Computed values

Crystal	Space group	Case	Method	Remark	Result
yttrium copper telluride Y6CuTe5	C2/m	-	r2SCAN+rVV10	-	electrons per atom (filled shells, Te 5p) 4.6; band centre from the Fermi level (filled shells, Te 5p) -4.17 eV
C3H6N8	P-1	at 1 GPa	LDA	doubtful	mean electron mass 4.39 m_e
palladium zinc antimonide Pd7ZnSb2	I4/mmm	-	r²SCAN	-	elastic constant (C11) 172 GPa; elastic constant (C12) 124 GPa; elastic constant (C13) 131 GPa; elastic constant (C33) 183 GPa; elastic constant (C44) 58.9 GPa; elastic constant (C66) 59.5 GPa
In2Se3-oct on SiH	-	-	r2SCAN+rVV10 with HSE06 band edges	unreliable, as it has next to no gap; this method failed a lab check: barrier for holes	hole barrier from the lower sheet into the upper 1.179 eV
Mg2OS	Pmmn	at 600 K	r²SCAN	-	frequency below which heat is carried (50%) 137 cm-1; frequency below which heat is carried (90%) 426 cm-1
Sr-Cu-Zn compound SrCu2Zn2	I4/mmm	-	r²SCAN	-	interband ε2 (0.5 eV) 48; interband ε2 (0.75 eV) 44; interband ε2 (1 eV) 39; interband ε2 (1.25 eV) 29; interband ε2 (1.5 eV) 22; interband ε2 (2 eV) 11
Fe-Ni compound Fe2Ni	Cmcm	(001) surface plane, top layer Fe2Ni, then Fe2Ni	r²SCAN	-	outer atoms move out from slab middle (Fe) 0.03 Å; outer atoms move out from slab middle (Ni) -0.12 Å
C13H11NSSe	P-1	-	r2SCAN+rVV10	-	elastic constant (C24) -6.2 GPa; elastic constant (C25) -0.2 GPa; elastic constant (C26) 2.8 GPa; elastic constant (C34) -8.8 GPa; elastic constant (C35) 2.7 GPa; elastic constant (C36) 0.6 GPa
lanthanum niobium oxide La5Nb2O12	C2/m	(11-2) surface plane, top layer O, then NbO4	r²SCAN	-	outer atoms move out from slab middle (O) -0.25 Å
Ti3SiC2/CdTe (001)	-	-	r²SCAN	-	interface energy -0.83 J/m²
Ti(SO4)(OH)2	P21/c	-	r2SCAN+rVV10	-	electron self-trapping energy 0.93 eV; depth of the self-trapped electron's level 2.01 eV; depth of the level of an electron self-trapped on Ti 2.01 eV
ScTeS	Cmcm	-	PBEsol + SOC	-	phonon-limited resistivity at 300 K 23.0 μΩ cm